First-principles data

- trigonal Au<sub>6</sub>AgLa<sub>2</sub> (space group P-3m1): r2SCAN mean Bader basin volume (La) 21.2 Å³, mean Bader basin volume (Ag) 17.8 Å³, mean Bader basin volume (Au) 23.4 Å³